Formula	Symmetry	System	Theory	Remark	Result	experiment
RuAl(110)/B-terminated Ta$_2$B(001) (CuAl2 structure) interface	-	-	r2SCAN+rVV10	-	spacing 1.58 Å	-
VNi$_3$Pt	Cm	-	r²SCAN	-	resistivity times mean free path along worst axis 15.4 ×10⁻¹⁶ Ω m²; spin polarisation of current 22 %	-
Pb$_2$FeTaO$_6$	Pmm2	-	LAK	not the ground state	net moment 0.50 μB/atom	-
RbErTe4	P4/nbm	-	r2SCAN+rVV10	-	energy of formation -1.09 eV/atom	-
PdAgZn	I4mm	-	r²SCAN	-	energy of formation -0.28 eV/atom	-
2H-SnS$_2$	-	vacancy on the S sublattice (VS), growth conditions most conducive to defect formation	r2SCAN+rVV10 with HSE06 band edges	further charges may be stable	formation energy with Fermi level in mid gap 1.03 eV	-
Ba2TaS4	I4/mmm	-	HSE06	-	sizes of the largest moments within atomic spheres (Ta) 0.28 μB	-
Ba$_2$AlTe$_4$	P2$_1$/m	hole-type charge carriers	HSE06 + spin-orbit coupling	-	highest power factor over relaxation time (300 K) 8.1 ×10¹⁰ W/(m K² s); highest power factor over relaxation time (600 K) 0.20 ×10¹⁰ W/(m K² s); highest power factor over relaxation time (900 K) 0.16 ×10¹⁰ W/(m K² s)	-
amorphous SiO$_2$-ZrO$_2$ (molar ratio 61:39)	-	-	r2SCAN+rVV10	a learned potential made the glass	Cahill-Pohl minimum thermal conductivity at 300 K 0.96 W/(m K); Cahill-Pohl minimum thermal conductivity at high temperature 1.1 W/(m K); longitudinal speed of sound 5.24 km/s; transverse speed of sound 3.00 km/s	-
Rb$_3$NbO$_4$	I-42m	-	HSE06	-	energy of formation -2.23 eV/atom	-
CaNi$_{12}$B$_6$ (11-20) surface	R-3m	outermost layer CaNi$_2$B$_2$, subsurface 3 Ni	r²SCAN	-	work function 4.05 eV	-
Sc7VPd40Sn8	I4/mmm	-	r²SCAN	-	energy of formation -0.67 eV/atom	-
V$_8$Pt	I4/mmm	-	HSE06	-	density of states within about 0.2 eV of the Fermi level 0.718 states/eV per atom	-
rock-salt SnTe	Fm-3m	-	HSE06 with spin-orbit coupling	-	calculated band gap 0.07 eV	band gap 0.3 eV (rock-salt, 0 K, direct)
TmMg(100)/Ba$_2$OTe(001)	-	-	r2SCAN+rVV10	this method failed a lab check: work of separation	work of separation 0.620 J/m²	-
ZnAl$_2$ZrN$_4$	Pm	-	GGA-PBEsol	doubtful	hole mass (harmonic mean over directions) 2.373 m_e	-
TaP$_2$Se$_6$	R3	-	r2SCAN+rVV10	-	elastic constant (C11) 64.0 GPa; elastic constant (C12) 11.4 GPa; elastic constant (C13) 2.8 GPa; elastic constant (C33) 31.1 GPa; elastic constant (C44) 10.3 GPa; elastic constant (C14) 0.3 GPa	-
Y$_6$SbP$_4$	Cmcm	-	r²SCAN	-	net moment 0.00 μB/atom	-
HfIr3Zn2	Cmmm	-	r²SCAN	-	electrons per atom (filled shells, Hf 5d) 3.1; band centre from the Fermi level (filled shells, Hf 5d) -3.41 eV; electrons per atom (filled shells, Ir 5d) 8.2; band centre from the Fermi level (filled shells, Ir 5d) -2.77 eV; electrons per atom (filled shells, Zn 3d) 10; band centre from the Fermi level (filled shells, Zn 3d) -7.05 eV	-
ZrCoSi$_2$	Immm	-	r²SCAN	-	plasma frequency 2.85 eV; rms Fermi velocity 3.92 ×10⁵ m/s; resistivity times mean free path 25.6 ×10⁻¹⁶ Ω m²; lowest plasma frequency 2.60 eV; highest plasma frequency 3.22 eV; resistivity times mean free path along best axis 20.3 ×10⁻¹⁶ Ω m²	-
beta-Ga2O3	C2/m	Zn on Ga's site next to a vacancy of O	HSE06	shallow levels aren't counted	highest stable charge 1 e; lowest stable charge -1 e	-
BaRuN	P4$_2$/mmc	-	MS-B86bl	-	density of states within about 0.2 eV of the Fermi level 0.449 states/eV per atom	-
stannite Cu$_2$HgSnS$_4$	-	temperature: 300 K	r²SCAN	-	median free path (heat carriers) 29 nm; median speed (heat carriers) 1.9 km/s; median lifetime (heat carriers) 17 ps	-
MgZn$_2$Ga$_3$	Cmmm	-	OFR2	-	calculated band gap 0.00 eV	-